Computed values

r²SCAN gives TaNbPt2 in Cmmm an imaginary dielectric function ε_2 (interband only) at 3 eV of 14 and an imaginary dielectric function ε_2 (interband only) at 5 eV of 12.
r2SCAN+rVV10 predicts that SrLa2YSe4 in P2/m has a 5d-projected electron count per La site in the occupied bands of 2.2, a 4f-projected electron count per La site in the occupied bands of 0.2, a DOS-weighted average of E − E_F over occupied La 4f states of -2.48 eV, a 4d-projected electron count per Y site in the occupied bands of 2.1, a 4p-projected electron count per Se site in the occupied bands of 4.7 and a DOS-weighted average of E − E_F over occupied Se 4p states of -4.55 eV.
HISS predicts that Sr2Au3Ge in #166 (-0.75% biaxial strain in the (0001) plane) has a minimum optical phonon frequency ω_min at the Γ point (imaginary modes negative) of 20.43 cm⁻¹.
r2SCAN+U predicts that K2LiVCl6 in Fm-3m has a η_Q(V) of 0.01, an absolute value of the nuclear quadrupole coupling constant of vanadium of 9.27 MHz, a highest V NQR frequency of 1.99 MHz, an electric field gradient (EFG) V_zz at chlorine nuclei of 9.76 ×10²¹ V/m², a η_Q(Cl) of 0.21 and an absolute value of the nuclear quadrupole coupling constant of chlorine of 19.3 MHz.
HSE gives orthorhombic SrTcO3 a computed E_g (direct) of 2.71 eV.
r2SCAN+SOC predicts that Sr2ZrTaO6 in #225 (-1% uniaxial strain along [110]) has a density of states N(E) averaged over approximately E_F ± 0.2 eV of 0.196 states/eV per atom.
r²SCAN gives Ni2GaGeSi2 in #160 a total magnetic moment per atom of 0.0 μB per atom.
LDA predicts that Ta3Mo4 in #160 (remark: doubtful: it includes the strain energy of another functional's geometry) has an energy relative to the I4/mmm phase of 55.81 meV per atom.
HSE06 with spin–orbit coupling predicts that electron carriers in SnNb2O6 in #146 (remark: The electrons are so heavy that they may hop rather than move in bands, which the calculation assumes) has a peak thermoelectric power factor per relaxation time at room temperature of 4.2 ×10¹⁰ W/(m K² s), a peak thermoelectric power factor per relaxation time at 600 K of 2.8 ×10¹⁰ W/(m K² s) and a peak thermoelectric power factor per relaxation time at 900 K of 3.1 ×10¹⁰ W/(m K² s).
r2SCAN+U gives CaV4O9 in #85 an E_form of -2.7 eV atom⁻¹.
r2SCAN+U gives CsAcW2O7 in P4/mmm an electric field gradient (EFG) V_zz at tungsten nuclei of 9.06 ×10²¹ V/m² and a η_Q(W) of 0.00.
r2SCAN+rVV10 gives a ZrN (100)/ZnSe2 (100) junction a d_min (film–substrate) of 2.51 Å and an interface dipole Δ of -3.19 eV.